Cu2ScO4 [C2/c] was studied in r2SCAN, where its bulk elastic modulus equals 187 GPa.

MnB4 [Pnnm] (uniaxially strained by +0.75% along [100]) was studied in r2SCAN+rVV10, where its density of states within about 0.2 eV of the Fermi energy equals 0.114 states/eV per atom, its spin polarisation of the electronic states near the Fermi level equals -20.77 % and its largest local magnetic moment (spin contribution) equals 0.703 μB.

AlSiO3(OH) [P21/c] (600 K) was studied in r2SCAN, where its a-axis lattice thermal conductivity equals 6.0 W/m-K, its κ_lat (b axis) equals 5.9 W/m-K and its lattice thermal conductivity along [001] equals 9.8 W/m-K.

Si2SeS2 [Cc] was studied in MACE-MPA-0 (machine-learned potential), where its lowest optical-branch frequency at the BZ center (negative for an imaginary mode) equals 39.55 cm⁻¹.